| Compound | Symmetry | Case | Theory | Remark | Result |
|---|---|---|---|---|---|
| CaLaGa | Cmcm | - | r2SCAN | - | ε<sub>2</sub>^inter(0.5 eV) 49; ε<sub>2</sub>^inter(0.75 eV) 40; ε<sub>2</sub>^inter(1 eV) 26; ε<sub>2</sub>^inter(1.25 eV) 22; ε<sub>2</sub>^inter(1.5 eV) 17; ε<sub>2</sub>^inter(2 eV) 15 |
| CdPbTeO6 | P312 | on the lattice of CdSnTeO6 | DD-RSH-CAM | - | theoretical direct gap E<sub>g</sub>,dir 4.284 eV |
| Mo<sub>2</sub>C<sub>8</sub>O<sub>2</sub>NCl<sub>4</sub> | #65 | - | r2SCAN+rVV10 | the magnetic order is undecided | largest site-resolved magnetic moment 0.08 μ_B; magnetization 0.01 T; Fermi-level spin polarization magnitude 1 %; ferromagnetic stabilization energy relative to the lowest competing magnetic order 3 meV per magnetic atom |
| La<sub>2</sub>Pt<sub>3</sub>AlSi<sub>4</sub> | #115 | - | r2SCAN | - | volume-normalized absorption cross section of a small nanosphere in water (400–700 nm) 15 μm²/μm³; volume-normalized absorption cross section of a small nanosphere in water (700–1350 nm) 7.5 μm²/μm³ |
| FeNiSi | Pnma | (101) surface | r2SCAN | - | WF 4.55 eV |
| amorphous indium silicon tungsten oxide (Si/(In+Si+W) = 0.3, W/(In+Si+W) = 0.2) | - | - | r2SCAN+rVV10 | a learned potential made the glass | mean Born charge of In 3.39 e; mean Born charge of O -1.90 e; mean Born charge of Si 3.33 e; mean Born charge of W 4.92 e |
| Cs<sub>2</sub>Cu<sub>2</sub>SnTe<sub>4</sub> | #72 | - | r2SCAN+rVV10 | - | density 5.54 g/cm³; E<sub>coh</sub> 3.18 eV atom⁻¹ |
| AuSb | Fm-3m | - | r2SCAN | - | heat of formation -0.02 eV atom⁻¹ |